Crystal; Space group; System; Theory; Remark; Result
Pb2TmSbO6; R-3; electrons; hybrid DFT (HSE06); -; "maximum PF/τ at room temperature 8.5 ×10¹⁰ W/(m K² s); maximum PF/τ at 600 K 23 ×10¹⁰ W/(m K² s); maximum PF/τ at 900 K 41 ×10¹⁰ W/(m K² s)"
Sr2Au5Al; I4mm; -; DFT (r2SCAN); -; "reflectivity at 450 nm 70 %; reflectivity at 550 nm 68 %; reflectivity at 633 nm 61 %; reflectivity at 650 nm 59 %"
V5W2Mo; I4/mmm; -; DFT (r2SCAN); -; net spin moment 0.00 Bohr magnetons per atom
β-RuP4; -; temperature: 600, bands: hse06, carriers: holes, doping: 19; strained cells' levels (r²SCAN, without spin-orbit coupling); -; hole deformation potential 1.0 eV
Al1 Ni2 Sb1 Zr2; I-42d, #122; -; DFT (r2SCAN); -; "α_h 0.262; h⁺ polaron binding energy 8.5 meV; effective LO phonon energy ħω_LO 32 meV"
amorphous Ca2Sm2O5 on GaN; -; -; r²SCAN with hybrid band edges; "a learned potential made the glass; 4f levels left out"; valence band offset (barrier for holes) 0.616 eV
Ag1 Cl6 Cs2 Sn1; I4/mmm, #139; -; r²SCAN+rVV10; -; "free-carrier plasma frequency 2.33 eV; RMS Fermi velocity 6.77 ×10⁵ m/s; ρ_0λ product 61.9 ×10⁻¹⁶ Ω m²; ω_p,min 2.32 eV; highest plasma frequency ω_p in any direction 2.34 eV; resistivity × MFP along the best axis 61.6 ×10⁻¹⁶ Ω m²"
As5 Ga8 P1 Sb2; Pmm2, #25; Bi_As defect (site 2 of 3), substitution level 1/10; PET-OMAD-S (machine-learned potential); -; ΔE_sub 1.04 eV